Simulation summary

B2 Co2 Sc1 (#139) by DFT-PBE => total magnetic moment 0.00 μB/formula unit
F12 Fr3 Pb4 (#229) by DFT-r2SCAN => net magnetic moment 0.00 μB per formula unit
Fe1 Ru1 (#221) by DFT-PBE (remark: other calculations of this phase find no net moment) => total magnetic moment per formula unit 2.99 μB
W2VTe4Se2 (P3m1) by r2SCAN+rVV10 (remark: another spin order may be lower) => magnetic moment per formula unit 1.06 μB
Co6 Rh1 Sc12 (#204) by DFT-r2SCAN => total spin moment 0.59 μB/formula unit
Ca1 F3 Li1 (#161) by DFT-r2SCAN => magnetic moment 0.00 μB/formula unit
full-Heusler CrFe$_2$Ga by PBEsol+SOC (remark: doubtful: the run may have ended in a false, metastable or unconverged electronic or spin state) => net moment 0.41 μB/formula unit
Al6 Cd4 O13 (#148) by DFT-r2SCAN => net magnetic moment 0.00 μB per formula unit